Simulation summary

compound & space group & theory & result \\
\hline
tetragonal PtZrCa & #129 & r2SCAN & formation energy relative to the convex hull 17 meV/atom; cohesive energy (E$_{coh}$) 5.30 eV/atom; N(E$_F$) 0.74 per eV per atom; band value of the electronic specific heat coefficient 5.19 mJ/(mol K²); mass density 7.05 g/cm3; spin-orbit-corrected formation energy per atom -0.817 eV/atom \\
orthorhombic As$_2$SO$_6$ & #18 & r²SCAN+rVV10 & phonon contribution to the entropy (T = 50 K) 26.1 J/(mol K); phonon contribution to the entropy (T = 100 K) 63.0 J/(mol K); phonon contribution to the entropy (T = 200 K) 129.6 J/(mol K); phonon contribution to the entropy (T = 298 K) 184.5 J/(mol K); phonon contribution to the entropy (T = 600 K) 308.7 J/(mol K); phonon contribution to the entropy (T = 1000 K) 414.0 J/(mol K) \\
trigonal Zr$_2$PI$_2$ & #164 & r²SCAN+rVV10 & formation energy relative to the convex hull 0.0 meV/atom; cohesive energy (E$_{coh}$) 5.03 eV/atom; N(E$_F$) 0.23 per eV per atom; band value of the electronic specific heat coefficient 2.75 mJ/(mol K²); mass density 5.83 g/cm3; spin-orbit-corrected formation energy per atom -1.336 eV/atom \\
tetragonal Nb$_2$ZrHfSi$_2$ & #107 & PBEsol+DMFT & electronic specific heat coefficient C$_{el}$/T 7.242 mJ/(mol K²) \\